C4H4Br2 in #2; r2SCAN+D3(BJ); volume: 14.3 Å³/atom
ScSeF in #194; AM05; lowest optical phonon at the zone centre (negative if imaginary): 95.98 cm⁻¹
Al5S6 in #12; PET-OMat-S (machine-learned potential); formation energy: -0.77 eV/atom
Na2SnF6 in P42/mnm; r2SCAN meta-GGA; highest phonon frequency: 605 cm-1; highest longitudinal phonon frequency at gamma: 605 cm-1; mean phonon frequency: 264 cm-1; Debye temperature of the mean phonon frequency: 506 K; widest phonon gap: 121 cm-1; zero point energy: 49.0 meV/atom
Mg2Ti3O8 in #12; r2SCAN meta-GGA; hole mass (normal to the bc plane): 0.86 m_e; hole mass (along c): 2.9 m_e; hole mass (along b): 3.1 m_e
GaGeMoO6 in #102; r2SCAN+U; electron effective mass: 2.60 m_e
La2CuGa3 in #25; r2SCAN meta-GGA; bulk modulus: 70 GPa
Hf2Ni2AlBi in #122; r2SCAN meta-GGA; bulk over shear modulus: 1.62; longitudinal sound speed: 4.71 km/s; transverse sound speed: 2.74 km/s; mean sound speed: 3.04 km/s; Debye temperature: 342 K; minimum lattice thermal conductivity: 0.81 W/(m K)
TaNiP in Pnma; r2SCAN + SOC (remark: The undoped crystal's own electrons and holes change the coefficient by 10 μV/K or more up to 10²¹ per cm³ at 300 K, up to 10²¹ at 600 K and up to 10²¹ at 900 K, and the second set's often at heavier doping and lower temperature too. Those values hang on the overlap, and on giving electrons and holes the same relaxation time. r2SCAN can close a real gap. HSE06 gives these bands no gap); undoped Seebeck coefficient (c, 300 K): 52 μV/K; undoped Seebeck coefficient (c, 600 K): 44 μV/K; undoped Seebeck coefficient (c, 900 K): 29 μV/K
Cd3MgS3Te in #156; DFT (PBEsol); elastic constant C44: 12.89 GPa; Poisson's ratio (Hill average): 0.365; longitudinal speed of sound in a polycrystal: 3.996 km/s; transverse speed of sound in a polycrystal: 1.841 km/s; elastic Debye temperature: 207.6 K
ZnGa2SnN4 in #33; r2SCAN meta-GGA; shear modulus: 90 GPa; Young's modulus: 231 GPa
Hf2ON2 in C2; r2SCAN meta-GGA; hole mass (at 11° from the normal to the ab plane): 1.8 m_e; hole mass (along b): 3.4 m_e; hole mass (at 11° from a): 3.6 m_e
CaAgGa in P-6m2; r2SCAN meta-GGA; states at the Fermi level: 0.46 per eV per atom
Na2MnThSe4 in #10; HSE06 hybrid DFT; computed band gap: 1.99 eV
ReFe2Ni in #123, pressurized to 2.5 GPa; DFT (PBEsol) (remark: doubtful: it relaxed to a cell whose proportions differ from the given one's by over 8%); density of states within about 0.2 eV of the Fermi level: 0.996 states/eV per atom; mean Fermi velocity: 2.643 10⁵ m/s; spin polarisation near the Fermi level: 15.53 %; largest spin moment on one atom: 0.612 μB
BaLaFeTiO6 in F-43m; r2SCAN + SOC; magnetic anisotropy constant: -0.066 MJ/m³; magnetic anisotropy energy: -0.052 meV per magnetic atom
Li2YAlO4 in I-42m, on the lattice of Li2LaAlO4; G0W0+BSE; refractive index at 589 nm with excitons: 1.975
GaP, geometry optimized with r2SCAN; DD-RSH-CAM with spin-orbit coupling; computed band gap: 2.29 eV [measured: band gap 2.26 eV (approximate)]
ReTcS4 in #2; r2SCAN+rVV10; electrons per atom (filled shells, Re 5d): 5.4; band centre from the valence band top (filled shells, Re 5d): -3.42 eV; electrons per atom (filled shells, Tc 4d): 5.7; band centre from the valence band top (filled shells, Tc 4d): -2.96 eV; electrons per atom (filled shells, S 3p): 4.3; band centre from the valence band top (filled shells, S 3p): -3.56 eV
InAs(110)/NiAs interface; r2SCAN with HSE06 band edges (remark: this method failed a lab check: a barrier's change between two contacts on one III–V crystal; this method failed a lab check: a barrier's change between two nitrides or other such compounds on Si or Ge); electron barrier: -0.421 eV; hole barrier: 0.670 eV
RbAcSiSe4 in #11; r2SCAN+rVV10; field gradient Vzz (Rb): 2.23 ×10²¹ V/m²; field gradient's asymmetry (Rb): 0.87; quadrupole coupling size (Rb): 7.19 MHz; highest NQR line (Rb): 4.02 MHz; field gradient Vzz (Ac): -17.5 ×10²¹ V/m²; field gradient's asymmetry (Ac): 0.72
L21 CrCo2Al, +2% biaxial strain in (001), no Poisson relaxation; HSE06 hybrid DFT (remark: doubtful); energy relative to the unstrained cell: 6.133 meV/atom; mean in-plane stress, positive in tension: -9.313 GPa
La2Ta2C3 in C2/m, (10-1) surface; r2SCAN meta-GGA; surface energy: 1.40 J/m2
MnTi3S8 in #166; r2SCAN+rVV10; barrier to sliding: 2.60 meV/Å²; barrier to sliding, at the harder gap if there are two: 2.60 meV/Å²
SrPdP in #109, uniaxially strained by -1.5% along [100], zero transverse strain; HSE06 hybrid DFT; density of states within about 0.2 eV of the Fermi level: 0.339 states/eV per atom; energy relative to the unstrained cell: 1.942 meV/atom; uniaxial stress, positive in tension: -1.915 GPa
Ta2Cr4Zn3C3 in #15; r2SCAN meta-GGA; largest spin moment within a sphere: 1.35 μB; best other order less best altermagnet: -68 meV per magnetic atom
CsCuPaSe3 in #63; r2SCAN+rVV10; electron density of states mass: 11 m_e; effective density of conduction states at 300 K: 8.9e+20 per cm³; distance to the next conduction band of its spin: 0.00 eV; hole density of states mass: 23 m_e; effective density of valence states at 300 K: 2.8e+21 per cm³; distance to the next valence band of its spin: 0.00 eV
HfZrO4 in #7, pair made of a Sr-for-Hf substitution and a Ga-for-Hf substitution, ordered alloy; HSE06 hybrid DFT; metastable transition level above valence band (-2/-3): 1.50 eV; metastable transition level below conduction band (-2/-3): 4.09 eV
AgIrVO6 in P-31c; r2SCAN meta-GGA; sizes of spin moments (with spin-orbit coupling, Ir): 0.66 μB; sizes of spin moments (with spin-orbit coupling, O): 0.10 μB
Na2TiF6 in P321, electrons; r2SCAN + SOC (remark: The electrons are so heavy that they may hop rather than move in bands, which the calculation assumes); Seebeck coefficient at 300 K (doping 1e+18 per cm³): -781 μV/K; Seebeck coefficient at 300 K (doping 1e+19 per cm³): -583 μV/K; Seebeck coefficient at 300 K (doping 1e+20 per cm³): -384 μV/K; Seebeck coefficient at 300 K (doping 1e+21 per cm³): -186 μV/K
HfPd5 in #65; r2SCAN meta-GGA; interband ε2 (3 eV): 17; interband ε2 (5 eV): 8.6
Zn2GaO2N in Cmc21; r2SCAN meta-GGA; mean Bader basin volume (Zn): 10.7 Å³; mean Bader basin volume (Ga): 9.0 Å³; mean Bader basin volume (O): 13.0 Å³; mean Bader basin volume (N): 13.9 Å³